Calculations on orthorhombic Ga3B2As5 (Imm2) with DFT-PBEsol yield a unit cell volume of 371.7 Å³ and a number of atoms in the cell of 20.
With r2SCAN+SOC, we obtain for hexagonal VRh3 (P6_3/mmc) a volume of the unit cell (Z = 2) of 107.3 Å³ and a volume per atom of 13.41 Å³.
Calculations on orthorhombic SnGe (Imm2) with DFT-HSE06 yield a volume of the unit cell of 460.2 Å³, a number of atoms in the cell of 16 and a volume per atom of 28.76 Å³.
Calculations on NaSrPbNbO6 (F-43m) with DFT-PBEsol yield a volume of the unit cell (Z = 4) of 547.2 Å³.